Simulation summary

- K₂V₃MoF₁₂ [#166]: hybrid DFT (HSE06) theoretical energy gap for one spin direction 8.38 eV
- Ba₂LaThO₆ [#14]: hybrid DFT (HSE06) theoretical energy gap for one spin direction 6.07 eV
- Rb3Ag2VBr9 [P-3m1]: hybrid DFT (HSE06) theoretical energy gap for one spin direction 1.97 eV
- Cs₆VF₁₂ [#148]: hybrid DFT (HSE06) theoretical energy gap for one spin direction 2.93 eV
- Cs₃Li₂YBr₉ [#164]: hybrid DFT (HSE06) theoretical energy gap for one spin direction 5.45 eV
- Na₃Mn₃TaSe₈ [#166]: hybrid DFT (HSE06) theoretical energy gap for one spin direction 1.70 eV
- KCoTc₂O₈ [#147]: hybrid DFT (HSE06) theoretical energy gap for one spin direction 3.86 eV
- Bi₃O₂(PO₄)₂ [#2]: hybrid DFT (HSE06) theoretical energy gap for one spin direction 5.01 eV